Calculated properties

[r2SCAN+rVV10] barium tin phosphide BaSn2P2 [R-3m]: colour CIELAB (L*) = 75, colour CIELAB (a*) = -2, colour CIELAB (b*) = -1, colour CIELAB (C*) = 2
[r2SCAN meta-GGA] Pd5Pt6Zn [Immm]: colour CIELAB (L*) = 88, colour CIELAB (a*) = 1, colour CIELAB (b*) = 4, colour CIELAB (C*) = 4
[r2SCAN meta-GGA] intermetallic Y3Zn4Ga4 [Immm]: colour CIELAB (L*) = 71, colour CIELAB (a*) = 7, colour CIELAB (b*) = 0.00, colour CIELAB (C*) = 7
[r2SCAN meta-GGA] palladium copper phosphide PdCuP [F-43m]: colour CIELAB (L*) = 82, colour CIELAB (a*) = 10, colour CIELAB (b*) = 58, colour CIELAB (C*) = 59
[r2SCAN+U+rVV10] potassium lithium manganese chloride K2LiMnCl6 [P-3m1]: colour CIELAB (L*) = 27, colour CIELAB (a*) = -6, colour CIELAB (b*) = -8, colour CIELAB (C*) = 10
[r2SCAN meta-GGA] magnesium gold antimonide Mg2Au8Sb [C2/m]: colour CIELAB (L*) = 88, colour CIELAB (a*) = 0.00, colour CIELAB (b*) = 5, colour CIELAB (C*) = 5
[r2SCAN meta-GGA] BaTaTeO6 [P-31c]: colour CIELAB (L*) = 49, colour CIELAB (a*) = -7, colour CIELAB (b*) = -7, colour CIELAB (C*) = 10
[r2SCAN meta-GGA] yttrium titanium phosphide YTiP [P4/nmm]: colour CIELAB (L*) = 71, colour CIELAB (a*) = 0.00, colour CIELAB (b*) = 4, colour CIELAB (C*) = 4
[r2SCAN meta-GGA] IrZnIn4 [I4/mcm]: colour CIELAB (L*) = 77, colour CIELAB (a*) = -3, colour CIELAB (b*) = -5, colour CIELAB (C*) = 5
[r2SCAN meta-GGA] intermetallic Zn3Ga [I4/mmm]: colour CIELAB (L*) = 92, colour CIELAB (a*) = 5, colour CIELAB (b*) = -2, colour CIELAB (C*) = 5
[r2SCAN+rVV10] indium tin selenide InSnSe2 [R-3m]: colour CIELAB (L*) = 75, colour CIELAB (a*) = 5, colour CIELAB (b*) = -7, colour CIELAB (C*) = 8
[r2SCAN meta-GGA] intermetallic Y3Pd8Au [R3m]: colour CIELAB (L*) = 79, colour CIELAB (a*) = -2, colour CIELAB (b*) = -1, colour CIELAB (C*) = 2